DFT results

Calculations on Ca4GaP [P4/mmm] with r2SCAN meta-GGA yield an average Bader charge of Ca of 1.31 e, an average Bader charge of Ga of -2.95 e and an average Bader charge of P of -2.31 e.
Calculations on monoclinic BiBr$_{3}$ [C2/m, no. 12] with r2SCAN+rVV10 shifted to the HSE06 gap yield a refractive index at 589 nm for light polarized nearly perpendicular to the ab plane of 2.38, a refractive index at 589 nm for light polarized at 3° to a of 2.43 and a refractive index n$_{b}$ at 589 nm of 2.44.
Calculations on orthorhombic B$_{4}$RuSc [Pbam, no. 55] with r2SCAN meta-GGA yield a number of electrons in occupied 3d states per Sc atom of 1.7, a Sc 3d-band center vs. E$_{F}$ (occupied states) of -3.59 eV, a number of electrons in occupied 4d states per Ru atom of 7.0, a Ru 4d-band center vs. E$_{F}$ (occupied states) of -3.61 eV, a number of electrons in occupied 2p states per B atom of 2.5 and a B 2p-band center vs. E$_{F}$ (occupied states) of -5.14 eV.
With r2SCAN meta-GGA, we obtain for the (010) surface of IrCo5Al6 [Cmmm] (6.1 Å film) a calculated band gap of 0.00 eV.
Calculations on KBaAs [P63/mmc] with r2SCAN+rVV10 shifted to the HSE06 gap yield a calculated onset energy in excess of the band gap E$_{g}$ of 0.31 eV, a lowest photon energy with direct absorption coefficient α$_{dir}$ ≥ 10 μm⁻¹ of 2.11 eV, a coefficient of direct absorption for 589 nm light of 10 per μm and a theoretical maximum power conversion efficiency of a 0.5 μm thick solar cell from direct absorption of 23.6 %.
With r2SCAN+rVV10, we obtain for monoclinic InPaSe$_{4}$Tl$_{2}$ [P2/m, no. 10] a thallium 6s density of states at the Fermi energy per eV per thallium atom of 0.020, a thallium 6p density of states at the Fermi energy per eV per thallium atom of 0.078, an indium 5s density of states at the Fermi energy per eV per indium atom of 0.89, an indium 5p density of states at the Fermi energy per eV per indium atom of 0.016, a protactinium 6d density of states at the Fermi energy per eV per protactinium atom of 0.46 and a protactinium 5f density of states at the Fermi energy per eV per protactinium atom of 0.91.
With DFT (PBEsol), we obtain for WFe2Ni [I4/mmm] a frequency of the lowest Γ-point optical mode (negative values denote imaginary frequencies) of 163.8 cm^-1.
Calculations on electrons in Ag2GeTe3 [Cmc21] with HSE06 + spin-orbit coupling yield a largest ratio of power factor to scattering time at room temperature with a thermopower of at least 100 μV/K in magnitude of 6.9 ×10¹⁰ W/(m K² s).
Calculations on orthorhombic BaMg$_{2}$O$_{3}$ [Immm, no. 71] with first-order quasi-harmonic phonons in HSE06 (with r2SCAN's k-mesh correction) yield a HSE06 volume at room temperature including vibrational effects of 13.38 Å³/atom and an absolute ratio of negative- to positive-Grüneisen mode contributions to thermal expansion at room temperature (HSE06) of 0.00 %.
With r2SCAN meta-GGA, we obtain for hexagonal N$_{2}$ScZr [P6$_{3}$/mmc, no. 194] a theoretical density of 5.82 g/cm^3, an energy relative to the most stable decomposition products of 67 meV/atom, an atomisation energy per atom of 6.86 eV per atom and a N(E$_{F}$) of 0.22 per eV per atom.
With DFT (PBEsol), we obtain for tetragonal Ba$_{3}$S$_{7}$Ti$_{2}$ [I4/mmm, no. 139] (under an applied pressure of 1 GPa) a frequency of the lowest Γ-point optical mode (negative values denote imaginary frequencies) of 37.77 cm^-1.
Calculations on KNbSe2 [P63/mmc] with Boltzmann equation in r2SCAN+rVV10 yield a Wigner coherence term as a fraction of the total lattice thermal conductivity at room temperature (r2SCAN, Boltzmann transport) of 1.69 %, a maximum-to-minimum directional phonon thermal conductivity ratio at room temperature from vdW-corrected r²SCAN of 1.77, a lowest directional κ$_{L}$ at room temperature (r2SCAN+vdW) of 5.40 W m⁻¹ K⁻¹, a mean phonon Γ/ω (r2SCAN+vdW, 300 K) of 0.8 % and a Tr(κ$_{L}$)/3 at room temperature from DFT (r2SCAN) and the Boltzmann transport equation of 8.16 W m⁻¹ K⁻¹.